Formula & Space group & Method & Remark & Magnetic moment per formula unit [μB] \\
\hline
FeInCrF6 & C2 & r2SCAN+U & - & 7.00 \\
K2NiF4-type K$_{2}$MnF$_{4}$ & - & DFT (r2SCAN) & other calculations of this phase find no net moment & 5.00 \\
O6 Pt1 Rh2 Zn1 & Cmmm & DFT (r2SCAN) & - & 1.62 \\
Hf1 Si1 Y2 & P4$_{2}$/n & DFT (r2SCAN) & the magnetic order is undecided & 1.27 \\
Ag1 Fe1 Pd6 & P4/mmm & PW91 & - & 4.52 \\
ZrTiAs & I4/mmm & r2SCAN+rVV10 & - & 0.00 \\
Cr1 Na1 Te2 & R$\bar{3}$m & DFT (r2SCAN) & other calculations of this phase find no net moment & 3.0 \\
Mn1 Nb1 O6 Zr1 & P4$_{2}$nm & r2SCAN+U & - & 0.00 \\
Ni1 P2 Th1 & P2$_{1}$/m & DFT (r2SCAN) & - & 0.00 \\
Co1 Ru2 Sb1 & Fm$\bar{3}$m & DFT-PBEsol & another spin order may be lower & 2.72 \\
C2 Fe2 Y1 & Fddd & DFT (r2SCAN) & - & 0.00 \\
Ag1 Ni1 O4 Si1 & P2$_{1}$2$_{1}$2$_{1}$ & PBE+U & - & 0.00 \\
Hg1 Li2 Mg1 Sb2 & P$\bar{4}$m2 & r2SCAN+rVV10 & - & 0.00 \\
Cd2 La1 O2 Pu1 Sb2 & P4mm & DFT (r2SCAN) & - & 0.00 \\
rock-salt ScS & Fm$\bar{3}$m & DFT (LDA) & - & 0.00 \\
Cu1 Mg1 Y1 & P$\bar{6}$2m & DFT-PBE & - & 0.00 \\
RhSb2 & P21/c & DFT (r2SCAN) & - & 0.00 \\
Mn3 Ni1 P2 & Pmc2$_{1}$ & DFT (r2SCAN) & - & 4.99 \\
GdPt & Pnma & HSE06+D3 & - & 7.15 \\
Cu3Ti3O8 & C2/m & r2SCAN+U & - & 0.00 \\
Bi3 Se6 Te1 & P2$_{1}$/m & r2SCAN+rVV10 & - & 0.00 \\
Se4O7 & P21 & r2SCAN+rVV10 & - & 0.00 \\
B4 Ga18 Gd1 N24 Y1 & P1 & DFT (r2SCAN) & the magnetic order is undecided & 7.00 \\
Be1 O2 Zn1 & P4$_{1}$2$_{1}$2 & hybrid DFT (HSE06) & - & 0.00 \\
TlCeZnSe3 & Cmcm & r2SCAN+rVV10 & - & 0.00 \\
Er1 Si1 Ti1 & P4/nmm & DFT (r2SCAN) & - & 3.49 \\
Co2 Ge4 O14 Pb3 & P1 & DFT (r2SCAN) & another spin order may be lower & 8.00 \\
Br1 Cr2 I1 Te2 & Pmm2 & r2SCAN+rVV10 & - & 6.09 \\
SrFe2Ta2O9 & Cmc21 & DFT (r2SCAN) & - & 0.00 \\
B2 CoTi & - & SCAN & - & 0.89 \\
Os2 Re1 Sc2 W2 Zr1 & R$\bar{3}$m & DFT (r2SCAN) & - & 0.00 \\
Cs5 Mn2 O5 Rb1 & Cm & DFT (r2SCAN) & - & 0.00 \\